Crystal, Space group, System, Theory, Bulk elastic modulus [GPa]
YSc3Hf, "P-1, #2", -, r2SCAN meta-GGA, 59
LaMg4Rh, "Pmma, #51", -, r2SCAN meta-GGA, 48
ZrTiSn, I4/mmm, -, DFT (PBEsol), 117
Hf3Si, Pm-3m, -, r2SCAN meta-GGA, 127
LaIr2B2N, "I4/mmm, #139", -, r2SCAN meta-GGA, 240
AgCu2Sn4, C2/m, on the lattice of NiCu2Sn4, PET-OMat-S (machine-learned potential), 104
Co5Pt4, "I4/mmm, #139", -, r2SCAN meta-GGA, 229
Pt7In3, C2/m, -, r2SCAN meta-GGA, 203
IrCo3Al4, "P4/mmm, #123", -, PET-OMat-S (machine-learned potential), 186
Mg3HgO4, "Cmmm, #65", -, DFT (PBEsol), 148
NiSn2, "Cmce, #64", -, r2SCAN meta-GGA, 95
Na3WN3, "Cc, #9", -, r2SCAN meta-GGA, 58
Bi3S4, "C2/m, #12", -, r2SCAN+rVV10, 46
PbPdF4, "I4/mcm, #140", -, r2SCAN meta-GGA, 75
In4Ga2As3PSb2, P1, -, DFT (PBEsol), 55
YTe2, "P4/nmm, #129", -, r2SCAN+rVV10, 65